r2SCAN meta-GGA gives KPdZrF7 [Pnna] a mean on-site interatomic force constant (IFC) for K of 32 N/m, a mean on-site interatomic force constant (IFC) for Pd of 225 N/m, a mean on-site interatomic force constant (IFC) for Zr of 448 N/m and a mean on-site interatomic force constant (IFC) for F of 116 N/m.
r2SCAN meta-GGA gives Hf2O(PO4)2 [Cmce] (at 600 K) a cutoff frequency for 50% of the phonon heat transport of 62 cm-1 and a cutoff frequency for 90% of the phonon heat transport of 244 cm-1.
MACE-MPA-0 (machine-learned potential) predicts that HfMo2CN2 [I4mm] has a lowest optical phonon frequency at Γ (imaginary shown as negative) of 96.66 cm-1.
r²SCAN+rVV10 predicts that C24H18Cl2N2PdS2 [P-1] has a V_zz at the N nucleus of -8.09 ×10²¹ V/m², an EFG asymmetry parameter η at the N site of 0.29, an absolute value of the nuclear quadrupole coupling constant of nitrogen of 4.00 MHz, a highest nuclear quadrupole resonance frequency of nitrogen of 3.29 MHz, a V_zz at the S nucleus of -16.8 ×10²¹ V/m² and an EFG asymmetry parameter η at the S site of 0.68.
r2SCAN meta-GGA gives Ba5Ta4O15 [P-3m1] (+3% biaxial strain in the (0001) plane, other dimensions held) a lowest optical phonon frequency at Γ (imaginary shown as negative) of 24.27 cm-1, a ⟨ε_∞⟩ of 4.304, an isotropically averaged refractive index n(λ → ∞) of 2.075 and a birefringence Δn (n_e − n_o) of -0.133.
r2SCAN meta-GGA predicts that Be4MnSe5 [I-4] has a largest local spin moment inside an integration sphere of 4.26 μB.
r2SCAN meta-GGA gives LaPt [Cmcm] a Bader volume averaged over La sites of 21.7 Å3 and a Bader volume averaged over Pt sites of 28.9 Å3.
r²SCAN+U gives SrCu2O2 [I41/amd] a theoretical density of 5.64 g/cm³ and an E_compound − E_competing phases of -11 meV per atom. In the lab, it shows a density of 5.54 g/cm³ (single crystal, X-ray density, X-ray diffraction).
r²SCAN+rVV10 predicts that the (100) facet of ZnPo (zinc polonide) [F-43m] has an E_surf of 0.43 J m⁻².
r²SCANh predicts that MnGaSi [I4/mmm] has a theoretical density of 6.48 g/cm³ and an E_compound − E_competing phases of 244 meV per atom.
optB86b-vdW predicts that La4Ir2Se [R-3m] has an average volume per atom of 29.6 A^3/atom.
r2SCAN meta-GGA predicts that Y16Mg3Ni4Al [R3m] has an absolute value of the nuclear quadrupole coupling constant of aluminum of 0.284 MHz and a highest nuclear quadrupole resonance frequency of aluminum of 0.085 MHz.